Compound  Space group  Case  Functional  Remark  Result
Ni2RhPt  I-4m2  -  r2SCAN  -  elastic constant C$_{11}$ 308 GPa; elastic constant C$_{12}$ 208 GPa; elastic constant C$_{13}$ 185 GPa; elastic constant C$_{33}$ 353 GPa; elastic constant C$_{44}$ 126 GPa; elastic constant C$_{66}$ 148 GPa
orthorhombic Cu1 Fe1 O5 V1  Pnma  -  r2SCAN  -  bulk modulus B$_{0}$ 123 GPa
rhombohedral O12 Sb1 Sc6  R-3  -  HSE06  -  maximum absolute site-projected moment within O spheres 0.15 μB
alpha-Ga$_{4}$GeO$_{8}$  -  Cr at the Ga position (Cr$_{Ga}$), Wyckoff 4i, x = 0.24, y = 0, z = 0.64, growth conditions giving the defect its lowest formation energy  r2SCAN with HSE06 band edges  further charges may be stable  formation energy E$_{f}$ of the defect with charge +1 for a Fermi level at the top of the valence band -1.67 eV; formation energy E$_{f}$ of the defect with charge 0 for a Fermi level at the top of the valence band -0.03 eV
orthorhombic Cr1 Ta1 Ti1  Imma  -  r2SCAN  metallic, and in good metals electrons carry most of the heat  B/G 2.75; speed of sound (longitudinal) 4.53 km s⁻¹; v$_{t}$ 2.24 km s⁻¹; average sound velocity 2.52 km s⁻¹; Debye temperature θ$_{D}$ 296 K; κ$_{ph}$,min 0.78 W m-1 K-1
BiS2  C2/m  -  r2SCAN+rVV10  -  hole effective mass (harmonic mean over directions) 0.319 m₀
monoclinic Bi1 Ru1 Sb1  P2$_{1}$/c  -  r2SCAN  -  cell volume per atom 22.8 Å³/atom
rhombohedral Al2 Ga1 In1 N4  R-3m  at p = 20 GPa  r2SCAN  -  wavenumber of the lowest-lying optical phonon at the Brillouin zone centre (negative if imaginary) 119.0 cm^-1; orientation-averaged phonon thermal conductivity at 300 K 24.11 W m-1 K-1; phonon thermal conductivity perpendicular to the c-axis at 300 K 27.03 W m-1 K-1; c-axis lattice thermal conductivity at 300 K 18.27 W m-1 K-1; direction-averaged lattice contribution to the thermal conductivity at 300 K with every element isotopically pure 24.32 W m-1 K-1
orthorhombic As1 Sb1 Sr3  Pnma  -  HSE06  -  computed minimum direct band gap 1.47 eV; computed band-gap energy (incl. SOC) 1.39 eV
monoclinic As2 Cd1 Hg1 P2  C2  SL with (m, n) = (1, 1)  r2SCAN  -  cell volume per atom 24.0 Å³/atom
cubic O6 Sb1 Sr2 Zn1  Fm-3m  -  r2SCAN, from the Fermi surface  -  direction-averaged plasma frequency 2.46 eV
rhombohedral Lu1 S2 Tl1  R-3m  -  r2SCAN + SOC  -  intrinsic σ/τ along the a axis at 900 K 0.0021 ×10¹⁸ per Ω m s; undoped electrical conductivity over relaxation time along the c axis at 900 K 0.0048 ×10¹⁸ per Ω m s
cubic Fe13 Sn3  Pm-3m  -  r2SCAN  -  E$_{form}$ 0.06 eV atom⁻¹
Ga1 N1  -  Sc–F complex (Sc$_{Ga}$–F$_{N}$)  r2SCAN  -  E$_{bind}$ for (F$_{N}$-Sc$_{Ga}$)$^{+2}$ formed from F$_{N}^{+2}$ + Sc$_{Ga}^{0}$ (> 0 is attractive) 0.33 eV; E$_{bind}$ for (F$_{N}$-Sc$_{Ga}$)$^{0}$ formed from F$_{N}^{0}$ + Sc$_{Ga}^{0}$ (> 0 is attractive) 0.55 eV
orthorhombic N4 Sc3 Ti1  Cmmm  -  r2SCAN  -  color coordinate L* 53; CIELAB a* -11; color parameter b* -11; CIELAB chroma C* 15
Ta8 Zn1  -  slab model of the (110) surface, ~14 Å thick, outermost Ta replaced by Ti  PBEsol  -  mean NN distance 2.722 Å; geometric thickness (center to center of the outermost atoms) 11.02 Å; separation between a replacement atom and the closest atom in the rest of the thin film 2.673 Å
orthorhombic As1 Ca2 Mg1 P1  Cmc2$_{1}$  -  r2SCAN + SOC  -  intrinsic σ/τ along the a axis at 900 K 0.00049 ×10¹⁸ per Ω m s; σ$_{bb}$/τ at zero doping and T = 900 K 0.00012 ×10¹⁸ per Ω m s; undoped electrical conductivity over relaxation time along the c axis at 900 K 0.00013 ×10¹⁸ per Ω m s
orthorhombic Ba2 Bi2 Mg1  Cmc2$_{1}$  interstitial H atom (H$_{i}$), growth conditions most conducive to defect formation  r2SCAN+rVV10 with HSE06 band edges  -  formation energy E$_{f}$ of the defect with charge +1 for a Fermi level at the top of the valence band 1.03 eV; formation energy E$_{f}$ of the defect with charge -1 for a Fermi level at the top of the valence band 1.55 eV
monoclinic C3 Cr2 Nb2  C2/m  -  r2SCAN  -  density ρ 7.08 g/cm³; decomposition energy (negative if stable) 5 meV/atom; DOS at the Fermi level 0.36 per eV per atom
monoclinic Ga3 Pd1 Zr2  Cm  -  r2SCAN  -  Pd-site V$_{zz}$ 3.02 ×10²¹ V/m²; η$_{Q}$(Pd) 0.39; magnitude of the Pd quadrupole coupling constant 48.1 MHz; position of the highest-frequency peak in the palladium NQR spectrum 14.0 MHz
LiNdSn  P63mc  119Sn Mössbauer spectrum  r2SCAN  -  ⟨δ⟩ relative to CaSnO$_{3}$ or SnO$_{2}$ 1.79 mm/s
4H-SnS$_{2}$  P6$_{3}$mc  -  r2SCAN+rVV10  -  cell volume per atom 23.1 Å³/atom
TiSiS  P4/nmm  -  r2SCAN  -  net magnetic moment μ 0.00 μB/atom
orthorhombic K1 Mo2 O8 Tb1  Pbcn  -  r2SCAN shifted to the HSE06 gap  -  n$_{∞}$ 1.94; clamped-ion dielectric permittivity ε(∞) 3.78; 589 nm refractive index 1.99; birefringence in the long-wavelength limit 0.017; birefringence Δn at 589 nm 0.016; constringence 29
monoclinic O3 Pb1 Ti1  C2/c  Cl at the O position (Cl$_{O}$), 8f (0.14, 0.22, 0.85)  r2SCAN with HSE06 band edges  -  number of unpaired electrons in the +1 charge state 0.00; number of unpaired electrons in the 0 charge state 1; number of unpaired electrons in the -1 charge state 0.00
tetragonal Ca1 Cl2 Cs1 I1  P4/mmm  -  r2SCAN + SOC  -  spin splitting of the valence band 0.00 meV; linear-in-k valence-band spin-splitting parameter 0.00 eV Å; conduction band spin-splitting energy 0.00 meV; conduction-band spin-splitting coefficient α 0.00 eV Å
orthorhombic Nb2 O14 S3  Pna2$_{1}$  interstitial Li atom (Li$_{i}$), growth conditions most conducive to defect formation  r2SCAN with HSE06 band edges  -  formation energy E$_{f}$ of the defect with charge +1 for a Fermi level at the top of the valence band -2.62 eV; formation energy E$_{f}$ of the defect with charge 0 for a Fermi level at the top of the valence band 1.25 eV
CoFeCrO4  Imma  -  r2SCAN+U and HSE06  -  ε$_{s}$ 10.4
cubic Ag1 Bi1 Ca1 Sr1  F-43m  -  r2SCAN+rVV10  -  modulus of rigidity 23.7 GPa; Young's modulus 59.0 GPa; Poisson's ratio 0.25; density ρ 6.25 g/cm³; bulk modulus B 38.8 GPa; A^U 0.18
tetragonal Ba2 F8 Pu1 Tl1  I-4m2  -  r2SCAN+U  -  cell volume per atom 18.8 Å³/atom
Zr3IrPd2  Cmmm  -  r2SCAN  -  elastic constant C$_{44}$ 22.2 GPa; elastic constant C$_{55}$ 50.2 GPa; elastic constant C$_{66}$ 13.8 GPa
RbLiCrO4  P63  -  WC  doubtful: it includes the strain energy of another functional's geometry  E$_{form}$ -2.07 eV atom⁻¹